DFT results

We ran r²SCAN on Sr8PtIn2 (C2/m, #12) and found that its plasma frequency is 1.64 eV, its root mean square (RMS) electron velocity on the Fermi surface is 2.35 ×10⁵ m/s, its ρλ is 47.2 ×10⁻¹⁶ Ω m², its lowest free-carrier plasma energy is 1.46 eV, its ħω_p (max) is 1.77 eV and its resistivity × MFP along the best axis is 42.6 ×10⁻¹⁶ Ω m².

We ran r2SCAN+U on CsMn2O4 (Pmmn) and found that its Cs 5p orbital occupancy per atom is 5.9, its mean energy of the filled cesium 5p states measured from the valence band edge is -8.55 eV, its Mn 3d orbital occupancy per atom is 4.8, its mean energy of the filled manganese 3d states measured from the valence band edge is -4.49 eV, its O 2p orbital occupancy per atom is 5.0 and its mean energy of the filled oxygen 2p states measured from the valence band edge is -3.77 eV.

When Ca2Cu2Zn (Immm, #71) is calculated with r²SCAN, the average Bader charge of Ca is 1.30 e, the average Bader charge of Cu is -0.93 e and the average Bader charge of Zn is -0.74 e.

We ran r2SCAN and HSE06 on SrFeOS (P21/m) and found that its position of the strongest infrared absorption band is 310 cm⁻¹, its intensity of the strongest infrared line is 710 km/mol, its ΣI_IR is 2169 km/mol and its highest polar longitudinal optical phonon frequency is 490 cm⁻¹.

When Ti3SiC2 on Ge(110) is calculated with r2SCAN with HSE06 band edges (remark: this method failed its lab check), the n-type SBH is 0.48 eV and the p-type SBH is 0.17 eV.

We ran r²SCAN on the (101) surface of LiNiCuZnSb2 (I212121) and found that its adsorption energy of the undissociated H2 molecule with the r²SCAN meta-GGA is -0.15 eV.

We ran r²SCAN on Sc4SnO (C2/c, #15) and found that its enthalpy of formation is -1.3 eV per atom.

We ran optB86b-vdW on CdSb2 (Pna21) and found that its electron effective mass m* is 0.11 m0.

We ran r²SCAN on AuSn2 (Pnnm) and found that its average QTAIM atomic volume of Au is 26.0 Å^3 and its average QTAIM atomic volume of Sn is 24.9 Å^3.

When WCrNi14 (P4/mmm, #123) is calculated with r²SCAN, the on-site magnetic moment m_W is -0.03 μB and the on-site magnetic moment m_Cr is -2.64 μB.

When Lu substituting for In in delafossite AgInO2 (R-3m) (1 in 7) is calculated with PET-OMat-S (machine-learned potential), the substitution energy is -5.0 eV.

We ran r²SCAN on Eu3Pt7B2 (R-3m, #166) and found that its plasma frequency is 2.57 eV, its root mean square (RMS) electron velocity on the Fermi surface is 3.05 ×10⁵ m/s, its ρλ is 32.0 ×10⁻¹⁶ Ω m², its lowest free-carrier plasma energy is 2.04 eV, its ħω_p (max) is 3.39 eV and its resistivity × MFP along the best axis is 20.1 ×10⁻¹⁶ Ω m².